Formula	Symmetry	Case	Method	Remark	Result
bismuth disulfide	#4	-	r2SCAN+rVV10 shifted to the HSE06 gap	-	zero-frequency electronic refractive index 3.43; high-frequency dielectric constant 11.8; index of refraction n for 589 nm light 4.21; zero-frequency electronic birefringence Δn(0) 0.092; birefringence Δn at 589 nm 0.455; absorption threshold for vertical transitions at α = 1 μm⁻¹ 1.60 eV
Cu2MgSiSeS3	Cm	-	r2SCAN with HSE06 band edges	-	p-type limit of EF − EV 0.13 eV; n-type Fermi-level limit below the conduction band edge 1.65 eV
SnZrCa2N4	#10	under 6 GPa pressure	DFT-PBEsol	without LO-TO splitting	top zone-centre optical mode 630 cm^-1
Zr4Li3F19	#2	-	DFT (r2SCAN)	-	shear elastic modulus 25.8 GPa; E 63.0 GPa; ν 0.22; density 3.61 g/cc; bulk modulus (K) 36.1 GPa; Ranganathan–Ostoja-Starzewski anisotropy index 1.2